First-principles data

When Nb2CuSn [P4/mmm] is calculated with hybrid DFT (HSE06), the cell volume V is 68.40 Å³, the number of formula units Z is 1 and the volume per atom is 17.10 Å³.
When Ce2F12Na5 [No. 12] is calculated with r2SCAN+U, the conventional cell volume is 521.0 Å³ and the number of atoms in the cell is 38.
When La2NiPdZn [No. 8] is calculated with DFT (r2SCAN), the unit cell volume (Z = 2) is 216.8 Å³.
When CuInSrZn2 [No. 44] is calculated with DFT (r2SCAN), the volume of the conventional unit cell is 210.9 Å³ and the number of atoms in the cell is 10.
When C2CuTi3 MAX phase is calculated with DFT (r2SCAN), the unit cell volume is 144.2 Å³ and the number of atoms in the cell is 12.
We ran DFT (r2SCAN) on Al3MnNi2 [No. 164] and found that its volume of the unit cell (Z = 1) is 75.72 Å³ and its volume per atom is 12.62 Å³.
We ran hybrid DFT (HSE06) on CdB2O4 [P63] and found that its unit cell volume (Z = 8) is 488.9 Å³.
We ran DFT (r2SCAN) on Hf3TiC4 [Cmce] and found that its unit cell volume is 403.0 Å³ and its number of atoms in the cell is 32.
We ran DFT (r2SCAN) on CdIrSn2 [No. 63] and found that its unit-cell volume (Z = 4) is 335.3 Å³.
We ran DFT (r2SCAN) on HfO3Zn [No. 148] and found that its unit-cell volume (hexagonal axes, Z = 6) is 344.5 Å³.
When AuSiY [No. 186] is calculated with DFT-PBE, the unit-cell volume (6 atoms) is 124.5 Å³.
When Se5TeZn6 [No. 156] is calculated with DFT-PBEsol, the unit-cell volume is 279.2 Å³ and the number of atoms in the cell is 12.